Computed values

Li2HgI4 (space group P-42m, #111)
functional: PET-OMAD-S (machine-learned potential)
unit-cell volume: 246.0 Å³
number of atoms in the cell: 7